Calculations on rubidium silver vanadium sulfide (RbAg₂VS₄) (I4̄2m, tetragonal) with r2SCAN+rVV10 yield a net magnetic moment of 0.00 μB/formula unit.
With r²SCAN, we obtain for palladium thallium arsenide (Pd₅TlAs) (P4/mmm, tetragonal) a net magnetic moment of 0.00 μB/formula unit.
With r2SCAN+rVV10, we obtain for K2PtCl6-type Rb₂TeCl₆ a net magnetic moment of 0.00 μB/formula unit.
With r²SCAN, we obtain for intermetallic CsNa₂ (I4/mcm, tetragonal) a net magnetic moment of 0.00 μB/formula unit.
Calculations on RbCr₂OSe₂ (P4/mmm, tetragonal) with r2SCAN+rVV10 yield a net magnetic moment of 0.00 μB/formula unit.
With HSE, we obtain for Ga₄SnSb₂Te (I4̄, tetragonal) a net magnetic moment of 0.00 μB/formula unit.
With rev-vdW-DF2, we obtain for PbIO₂Cl (I4mm, tetragonal) a net magnetic moment of 0.00 μB/formula unit.
With MVS, we obtain for gadolinium molybdenum oxide (Gd₂MoO₂) (I4/mmm, tetragonal) (remark: another spin order may be lower) a net magnetic moment of 18.02 μB/formula unit.
Calculations on intermetallic GdPd (Cmcm, orthorhombic) with PBE+D3 (remark: in its own antiferromagnetic order) yield a net magnetic moment of 0.00 μB/formula unit.
Calculations on manganese nickel copper antimonide (Mn₅Ni₆Cu₄Sb₅) (I4̄, tetragonal) with r²SCAN yield a net magnetic moment of 21.71 μB/formula unit.
With r²SCAN, we obtain for Cd2RuCl6 (C2/m) a net magnetic moment of 0.00 μB/formula unit.
Calculations on BeCO₃ (Pma2, orthorhombic) with r2SCAN0 yield a net magnetic moment of 0.00 μB/formula unit.
Calculations on silver magnesium aluminum sulfide (AgMg₂AlS₄) (Pmn2₁, orthorhombic) with HSEsol yield a net magnetic moment of 0.00 μB/formula unit.
Calculations on FeP (I41md) with PBEsol+SOC (remark: another spin order may be lower) yield a net magnetic moment of 1.12 μB/formula unit.
Calculations on hafnium chromium molybdenum nitride (Hf₂CrMoN₄) (P4mm, tetragonal) with GGA-PBE (remark: not the ground state) yield a net magnetic moment of 3.22 μB/formula unit.
With optB88-vdW, we obtain for InFeRh4Al2 (P4/mmm) (remark: not the ground state) a net magnetic moment of 3.95 μB/formula unit.
With GGA-PBEsol, we obtain for full-Heusler Co₂FeIn a net magnetic moment of 5.10 μB/formula unit.
With r2SCAN+rVV10, we obtain for iron niobium telluride (FeNbTe₄) (Pmn2₁, orthorhombic) a net magnetic moment of 1.08 μB/formula unit.
Calculations on CuMn4O8 (Cm) with r²SCAN yield a net magnetic moment of 0.00 μB/formula unit.
With r²SCAN, we obtain for sodium lead palladium fluoride (NaPb₂PdF₁₁) (C2/m, monoclinic) a net magnetic moment of 0.00 μB/formula unit.
With LDA, we obtain for MnBr2 (P63mc) (remark: another spin order may be lower) a net magnetic moment of 5.00 μB/formula unit.
Calculations on Heusler MnRh₂Sn (Fm3̄m, cubic) with GGA-PBEsol (remark: other calculations of this phase find no net moment) yield a net magnetic moment of 4.7 μB/formula unit.
Calculations on tungsten nickel germanide (WNi₁₄Ge) (P4/mmm, tetragonal) with r²SCAN yield a net magnetic moment of 0.00 μB/formula unit.
With r2SCAN+U, we obtain for NiInGaO4 (Imma) a net magnetic moment of 0.00 μB/formula unit.